Ce3N6U in R-3; r2SCAN; energy above hull (E_hull): 0.0 meV/atom; E_coh: 6.22 eV/atom; density ρ: 7.67 g/cc; ΔE_f with SOC: -1.641 eV/atom
Au2CoInO6 in C2/c; r2SCAN+U; energy above hull (E_hull): 80 meV/atom; density ρ: 9.63 g/cc; ΔE_f with SOC: -0.865 eV/atom
FRb3Se in Pm-3m; r2SCAN+rVV10; energy above hull (E_hull): 0.0 meV/atom; E_coh: 3.15 eV/atom; density ρ: 3.90 g/cc
MnO3Zn in C2/m; r2SCAN+U; energy above hull (E_hull): 97 meV/atom; density ρ: 5.47 g/cc
AsNb9O25 in C2; r2SCAN; energy above hull (E_hull): 0.0 meV/atom; E_coh: 6.51 eV/atom; density ρ: 4.59 g/cc
BaBeFO4P in Cc; r2SCAN; energy above hull (E_hull): 0.0 meV/atom; E_coh: 5.86 eV/atom; density ρ: 4.34 g/cc [experiment: BaBeFO4P (babefphite, P1): density 4.325 g/cm³ (calculated from cell, X-ray cell)]
CrF8Rb2 in C2/m; r2SCAN; energy above hull (E_hull): 41 meV/atom; E_coh: 3.57 eV/atom; density ρ: 2.93 g/cc
MnTe3Zn2 in Cc; r2SCAN+rVV10; energy above hull (E_hull): 17 meV/atom; E_coh: 2.92 eV/atom; density ρ: 5.42 g/cc; ΔE_f with SOC: -0.519 eV/atom
C10H12Br4O in P2_1; r2SCAN+rVV10; energy above hull (E_hull): 188 meV/atom; E_coh: 4.31 eV/atom; density ρ: 2.47 g/cc
CeYO2I2 in P4mm; r2SCAN+rVV10; energy above hull (E_hull): 14 meV/atom; E_coh: 5.89 eV/atom; density ρ: 5.78 g/cc; ΔE_f with SOC: -2.996 eV/atom
neltnerite (CaMn6O12Si); r2SCAN+U; energy above hull (E_hull): 0.0 meV/atom; density ρ: 4.59 g/cc [experiment: density 4.65 g/cm³ (neltnerite, X-ray cell)]
Cd4MgO5 in I-4; r2SCAN; energy above hull (E_hull): 102 meV/atom; E_coh: 3.52 eV/atom; density ρ: 6.02 g/cc
Cl7InSn2Tl2 in Imm2; r2SCAN+rVV10; energy above hull (E_hull): 118 meV/atom; E_coh: 3.06 eV/atom; density ρ: 4.18 g/cc; ΔE_f with SOC: -1.069 eV/atom
AgBa2GaSe5 in Cmc2_1; r2SCAN+rVV10; energy above hull (E_hull): 81 meV/atom; E_coh: 3.94 eV/atom; density ρ: 5.63 g/cc
BaPdF6 (barium hexafluoropalladate) in R-3m; r2SCAN; energy above hull (E_hull): 0.0 meV/atom; E_coh: 4.04 eV/atom; density ρ: 5.13 g/cc
Ca3Ga3TaSi2O14 in P321; r2SCAN; energy above hull (E_hull): 4 meV/atom; E_coh: 6.03 eV/atom; density ρ: 4.63 g/cc; ΔE_f with SOC: -2.907 eV/atom [experiment: density 4.63 g/cm³ (langasite type, single crystal, 298 K)]